{"formula": "Ba2Au3Zn4Sn", "sg": "P-4m2, tetragonal", "xc": "DFT-r2SCAN", "optical reflectivity R at 450 nm [%]": 62, "optical reflectivity R at 550 nm [%]": 63, "optical reflectivity R at 633 nm [%]": 65, "optical reflectivity R at 650 nm [%]": 65}
{"formula": "La2IrPd", "sg": "Amm2", "xc": "DFT-r2SCAN", "average net Bader charge per La atom [e]": 1.40, "average net Bader charge per Ir atom [e]": -1.61, "average net Bader charge per Pd atom [e]": -1.19}
{"formula": "elpasolite caesium silver antimony chloride", "case": "structure relaxed with r2SCAN+rVV10", "xc": "TASK", "calculated VBM–CBM gap [eV]": 2.15}
{"formula": "ZrOSe", "sg": "P2_13, cubic", "case": "free holes", "xc": "r2SCAN + spin-orbit coupling", "thermopower S with 1e+18 carriers/cm³ at 900 K [μV K⁻¹]": 676, "thermopower S with 1e+19 carriers/cm³ at 900 K [μV K⁻¹]": 478, "thermopower S with 1e+20 carriers/cm³ at 900 K [μV K⁻¹]": 284, "thermopower S with 1e+21 carriers/cm³ at 900 K [μV K⁻¹]": 122}
{"formula": "V2Te2O9", "sg": "P2_1/c, monoclinic", "xc": "DFT-r2SCAN", "bulk modulus [GPa]": 34}
{"formula": "Tl3MnNp2Te6", "sg": "C2/m, monoclinic", "xc": "r2SCAN+rVV10", "magnitude of the spin contribution to the manganese magnetic moment in the presence of SOC [μB]": 4.46, "magnitude of the spin contribution to the neptunium magnetic moment in the presence of SOC [μB]": 3.53, "total spin magnetic moment with spin-orbit coupling [μB per formula unit]": 11.85}
{"formula": "GdOsB4", "sg": "Pbam, orthorhombic", "xc": "DFT-r2SCAN", "magnitude of the spin contribution to the gadolinium magnetic moment in the presence of SOC [μB]": 6.90}
{"formula": "ZnIn6SiN8", "sg": "P-42m", "xc": "DFT-r2SCAN", "remark": "doubtful: the gap is so narrow that the bands may be inverted", "electron effective mass [mₑ]": 0.04}
{"formula": "lanthanum rhodium oxide", "sg": "Pnma, orthorhombic", "case": "free holes", "xc": "r2SCAN + spin-orbit coupling", "remark": "The undoped crystal's own electrons and holes change the coefficient by 10 μV/K or more up to 10¹⁸ per cm³ at 600 K and up to 10¹⁹ at 900 K, and the second set's often at heavier doping and lower temperature too. Those values, of which some even have their sign reversed, hang on the gap, and on giving electrons and holes the same relaxation time. r2SCAN usually makes a gap too narrow. HSE06 gives these bands a gap of 2.12 eV", "thermopower S with 1e+18 carriers/cm³ at 600 K [μV K⁻¹]": 656, "thermopower S with 1e+19 carriers/cm³ at 600 K [μV K⁻¹]": 529, "thermopower S with 1e+20 carriers/cm³ at 600 K [μV K⁻¹]": 336, "thermopower S with 1e+21 carriers/cm³ at 600 K [μV K⁻¹]": 166}
{"formula": "sodium aluminum hydroxycarbonate", "sg": "Imma, orthorhombic", "xc": "DFT-r2SCAN", "electric field gradient V_zz at Na [×10²¹ V/m²]": -1.49, "Na-site field-gradient asymmetry parameter": 0.45, "Na quadrupolar coupling constant C_Q (absolute value) [MHz]": 3.75, "highest-frequency Na NQR line [MHz]": 1.94, "electric field gradient V_zz at Al [×10²¹ V/m²]": 1.76, "Al-site field-gradient asymmetry parameter": 0.34}
{"formula": "Mg2ScCu3", "sg": "P4/mmm, tetragonal", "xc": "MACE-MPA-0 (machine-learned potential)", "elastic modulus C44 [GPa]": 46.64, "isotropic Poisson ratio (VRH)": 0.279, "polycrystalline P-wave velocity [km/s]": 4.849, "polycrystalline shear wave velocity [km/s]": 2.685, "Debye characteristic temperature from elastic data [K]": 351.8}
{"formula": "Ag4GaSnSb2", "sg": "Pmm2, orthorhombic", "xc": "DFT (LDA)", "density of electronic states g(E) within roughly 0.4 eV on either side of the Fermi level [states/eV per atom]": 0.326}
{"formula": "Na2TaVS4", "sg": "P-62m, hexagonal", "xc": "DFT-PBEsol", "strong-absorption onset (α = 10 μm⁻¹) [eV]": 1.301, "R at 589 nm [%]": 39.13, "RI at 589 nm": 2.799, "RI at 193 nm": 2.043, "extinction coefficient at 193 nm": 1.781}
{"formula": "Sr3Ca2Pt2", "sg": "C2/m, monoclinic", "xc": "DFT-r2SCAN", "optical absorption per unit volume of a small spherical particle in water between 400 and 700 nm [μm²/μm³]": 41, "optical absorption per unit volume of a small spherical particle in water between 700 and 1350 nm [μm²/μm³]": 6.3}
{"formula": "ordered Ta3Al0.5Ga0.5", "sg": "P-4m2, tetragonal", "xc": "DFT-PBEsol", "formation energy per atom [eV/atom]": -0.11}
{"formula": "TlLa2NbW2O12", "sg": "C2/c", "case": "temperature: 300", "xc": "DFT-r2SCAN", "lattice thermal conductivity along [001] at 300 K obtained by solving the BTE with r2SCAN force constants [W/(m K)]": 0.92}
{"formula": "Sc2Ir5GeB2", "sg": "P4/mbm", "xc": "DFT-r2SCAN", "G-modulus [GPa]": 124, "tensile modulus [GPa]": 320, "Poisson ratio": 0.29, "mass per unit volume [g/cm³]": 14.2, "inverse volume compressibility [GPa]": 253, "universal anisotropic index": 0.06}
{"formula": "Zn2Ga2O5", "sg": "R3m, rhombohedral", "xc": "DFT-r2SCAN", "largest electro-optic tensor element r_ij [pm/V]": 0.17, "maximum electro-optic figure of merit n³r [pm/V]": 1.36, "highest n³r normalized by the relative permittivity in the field direction [pm/V]": 0.10}
{"formula": "RbPr2CuS4", "sg": "Cmcm, orthorhombic", "xc": "r2SCAN+rVV10", "cell volume per atom [Å^3/atom]": 25.4}
{"formula": "wurtzite AlN", "sg": "P63mc", "case": "interstitial Mn", "xc": "DD-RSH-CAM", "FWHM at 300 K of the luminescence from hole capture by a centre of charge +1 [eV]": 0.63}
{"formula": "Mn6FeRu", "sg": "Cmmm, orthorhombic", "xc": "DFT-r2SCAN", "wavelength of the reflectance dip [nm]": 720, "reflectivity at the dip wavelength [%]": 54}
{"formula": "Te3SeO8", "sg": "C2, monoclinic", "xc": "r2SCAN+D3(BJ)-ATM", "direction-averaged optical dielectric constant": 4.922, "static refractive index n(0) averaged over directions": 2.219}
{"formula": "Ca2TaN3", "sg": "Cmc2_1, orthorhombic", "xc": "DFT-r2SCAN", "Ta–N nearest-neighbor distance [angstrom]": 1.93, "Ca–N nearest-neighbor distance [angstrom]": 2.39}
{"formula": "TiMnCo4Sn2", "sg": "P4/mmm", "case": "1 + 1 superlattice", "xc": "DFT-r2SCAN", "magnetization M [μB/atom]": 0.88}